| formula | space group | functional | remark | result |
|---|---|---|---|---|
| Ca3H4Br2 | I4/mmm, No. 139 | r2SCAN+rVV10 | - | magnetic moment 0.00 μB/formula unit |
| La2Rh4FeBi3 | P-4m2, No. 115 | HISS | not the ground state | magnetic moment 4.29 μB per formula unit |
| C10H16Cu3N10Zn | P-1, No. 2 | r2SCAN+rVV10 | - | total spin moment per formula unit 1.00 μB |
| IrO2 | I4/m | r2SCAN meta-GGA | - | magnetic moment 0.00 μB per formula unit |
| CsDy2Ag3Te5 | Cmcm, No. 63 | r2SCAN+rVV10 | 4f moments left out | net magnetic moment 0.00 μB/formula unit |
| Mo3Co3Ni2 | Pmm2, No. 25 | AM05 | another spin order may be lower | magnetic moment 3.69 μB per formula unit |
| Ni2In5Sn | P-4m2 | r2SCAN meta-GGA | - | total magnetic moment per formula unit 0.00 Bohr magnetons |
| Ti3V10O16 | P1, No. 1 | r2SCAN+U | the magnetic order is undecided | total magnetic moment 0.00 μB per formula unit |
| MgMnSb2 | P4/nmm, No. 129 | PBE+D2 | - | total spin moment 0.00 μB/formula unit |
| Cr2Ni2AgAu3 | Fmmm | BEEF-vdW | another spin order may be lower | magnetic moment 8.42 μB per formula unit |
| NaCaAlF6 | P-6c2, No. 188 | r2SCAN meta-GGA | - | magnetic moment per formula unit 0.00 μB |
| SrTiGeO5 | P21/c | r2SCAN meta-GGA | - | total spin moment 0.00 μB/formula unit |